First-principles data

cubic double perovskite Sr2AlNbO6 | HSE06 | formation energy: -3.10 eV per atom
Cd2GeO4 [I4/mmm] | BEEF-vdW | transverse speed of sound in a polycrystal: 2.911 km/s | elastic Debye temperature: 422.5 K